DFT results

GeSiN2O (Cc); SevenNet-l3i5 (machine-learned potential); unit-cell volume (20 atoms): 262.3 Å³
Nb3Ir (Pm-3n); r2SCAN; unit cell volume: 136.5 Å³; number of atoms in the cell: 8
MgCd5Hg2Se8 (Cm); PET-OMAD-S (machine-learned potential); cell volume: 897.5 Å³; number of formula units Z: 2; volume per atom: 28.05 Å³
Sn7MoO16 (P-1); r2SCANh; unit cell volume: 261.1 Å³; number of formula units Z: 1; volume per atom: 10.88 Å³
Ru3CuAl2 (P3m1); MACE-MPA-0 (machine-learned potential); cell volume: 82.54 Å³; number of formula units Z: 1
RaSrSTe (R3m); PBEsol; unit-cell volume (hexagonal axes, Z = 3): 422.9 Å³
Fe3ZnCd2 (P4/mmm); r2SCAN; conventional cell volume (6 atoms): 89.36 Å³
Fe3CuSi4 (R3); PET-OMat-S (machine-learned potential); volume of the conventional unit cell (hexagonal axes, 24 atoms): 268.9 Å³
BeCr3Al9 (P6_3/mmc); PBE; cell volume: 376.2 Å³; number of atoms in the cell: 26
RbKCeBr6 (P-31c); r2SCAN+rVV10; unit cell volume (Z = 2): 723.8 Å³
SmMnCoSi2 (I-4m2); r2SCAN; unit cell volume (10 atoms): 160.1 Å³
KIrPtSb2 (I-4m2); r2SCAN+rVV10; volume of the conventional unit cell (10 atoms): 247.8 Å³